With DFT-r2SCAN, we obtain for Y8CTe4S3 [R-3m, no. 166] a DOS at the Fermi level of 0.34 per eV per atom. With DFT-r2SCAN, we obtain for DyCoSi [Pnma, no. 62] a crystal density of 8.37 g/cm^3, an E_hull (compound itself excluded from the hull) of 42 meV atom⁻¹ and a N(E_F) of 0.65 per eV per atom. Calculations on TmPt2Sn [P63/mmc, no. 194] with DFT-r2SCAN yield a formation energy per atom of -1.11 eV/atom. With PET-MAD-S 1.6 (machine-learned potential), we obtain for V2Ru3In [P4/mmm] a lowest ω_opt(Γ) (< 0 if imaginary) of 82.56 cm-1. With the RPA on formation and cohesion (on r2SCAN's orbitals), we obtain for Ba2CuS3 [Immm, no. 71] an E_coh (RPA) of 4.17 eV/atom and a RPA energy of formation ΔE_f of -1.66 eV/atom. Calculations on interstitial vanadium in Mg2VN3 [Cmc21, no. 36] (growth conditions giving the lowest defect formation energy) with r2SCAN with HSE06 band edges (remark: further charges may be stable) yield an E_f(q = +4, E_F = E_VBM) of -2.98 eV, an E_f(q = +3, E_F = E_VBM) of -2.35 eV, an E_f(q = +2, E_F = E_VBM) of -1.04 eV and an E_f(q = +1, E_F = E_VBM) of 0.70 eV. Calculations on CsRb2HTe [P4/mmm] with r2SCAN+rVV10 yield an energy above the ground-state hull of 17 meV atom⁻¹, a cohesive energy E_c of 2.32 eV/atom, a crystal density of 3.97 g/cm^3 and a ΔH_f (incl. SOC) of -0.857 eV/atom. With DFT-HSE06, we obtain for Hf on Ge's site next to P on Ge's site in alpha-quartz GeO2 [P3121] (remark: shallow levels aren't counted) an upper limit of the stable charge-state range of 1 e. Calculations on Hf4GaC2S [P-6m2, no. 187] with DFT-r2SCAN yield a DOS at the Fermi level of 0.19 per eV per atom. Calculations on Zr3SbS8 [R-3m, no. 166] with r2SCAN+rVV10 yield an electric field gradient V_zz at Zr of -0.74 ×10²¹ V/m², a zirconium electric field gradient (EFG) asymmetry parameter of 0.91, a Zr quadrupolar coupling constant C_Q (absolute value) of 3.13 MHz, a highest nuclear quadrupole resonance frequency of zirconium of 0.841 MHz, an electric field gradient V_zz at Sb of -3.52 ×10²¹ V/m² and an antimony electric field gradient (EFG) asymmetry parameter of 0.00. Calculations on RbMnBr2Cl [R-3m, no. 166] with r2SCAN+U+rVV10 yield a formation energy per atom of -1.70 eV/atom. Calculations on rhombohedral As(0001)/orthorhombic Ca2Sn(101) with r2SCAN+rVV10 yield a shortest distance across the interface of 2.63 angstrom and an interfacial dipole shift of 1.35 eV. Calculations on the Hg_Al defect in In2CrAlO6 [R3, no. 146] (sublattice concentration 1/4) with DFT-r2SCAN yield an a of 5.269 angstrom, a c lattice constant of 13.76 angstrom, a mean dopant-site bond length (CN = 6) of 2.269 angstrom and a change in cell volume per atom of 4.248 %. With DFT-r2SCAN, we obtain for Mg6PdCu2 [Immm, no. 71] a Cu–Cu nearest-neighbor distance of 2.38 angstrom, a d_NN(Mg–Cu) of 2.59 angstrom and a d_NN(Mg–Pd) of 2.76 angstrom. With r2SCAN+rVV10, we obtain for Na4Ac3ScS8 [R-3m, no. 166] an energy above the ground-state hull of 57 meV atom⁻¹, a cohesive energy E_c of 4.84 eV/atom, a crystal density of 4.42 g/cm^3 and a ΔH_f (incl. SOC) of -2.033 eV/atom. Calculations on Ag2CuSbS4 [I-42m, no. 121] with DFT-HSE06 yield a theoretical energy band gap of 0.68 eV.